First-principles data

When Ca3LaNiTi2N6 in I4mm is calculated with DFT-r2SCAN, the shear modulus of elasticity is 42 GPa and the Young's modulus is 113 GPa. We ran r2SCAN+rVV10 on Th2GeSe in R-3m and found that its ε″ (interband, 0.5 eV) is 27, its ε″ (interband, 0.75 eV) is 11, its ε″ (interband, 1 eV) is 5.5, its ε″ (interband, 1.25 eV) is 3.4, its ε″ (interband, 1.5 eV) is 3.7 and its ε″ (interband, 2 eV) is 7.7. When silver at an interstitial site (Ag_i) in GeO2 glass (site-averaged) is calculated with DFT-r2SCAN (remark: the same calculation in HSE06 failed its lab check; a learned potential made the glass), the (2+/+) thermodynamic transition level above the valence band edge is -0.47 eV, the (+/0) thermodynamic transition level above the valence band edge is 3.66 eV, the (0/-) thermodynamic transition level above the valence band edge is 3.00 eV and the (+/-) thermodynamic transition level above the valence band edge is 3.33 eV. When Na2TlPSe4 in I-42m (under 2 GPa) is calculated with DFT-HSE06 (remark: without LO-TO splitting), the top zone-centre optical mode is 444 1/cm. When Mg2HgCdS4 (001) in I-42m (a half layer of HgCd termination above 2 S, from the bulk band edges) is calculated with DFT-HSE06, the surface ionisation energy is 6.83 eV. We ran HSE06+D3(BJ) on antimony incorporated on the titanium sublattice (Sb_Ti) (site 2 of 4) in HfTi4S4Se6 in P3m1 (Sb doping level: 6.25%) and found that its near-Fermi-level density of states (DOS, window half-width ≈ 0.4 eV) is 0.169 states/eV per atom. When Hf4CuP in P4/mcc is calculated with DFT-r2SCAN, the number of 5d electrons per hafnium atom in filled states is 3.1, the occupied Hf 5d band centre relative to E_F is -1.82 eV, the number of 3d electrons per copper atom in filled states is 9.6, the occupied Cu 3d band centre relative to E_F is -3.67 eV, the number of 3p electrons per phosphorus atom in filled states is 3.6 and the occupied P 3p band centre relative to E_F is -4.65 eV. We ran DFT-r2SCAN on BaGe(BO3)2 in R-3 and found that its single-crystal elastic constant C11 is 288 GPa, its single-crystal elastic constant C12 is 80.4 GPa, its single-crystal elastic constant C13 is 88.0 GPa, its single-crystal elastic constant C33 is 118 GPa, its single-crystal elastic constant C44 is 36.0 GPa and its single-crystal elastic constant C14 is 15.2 GPa.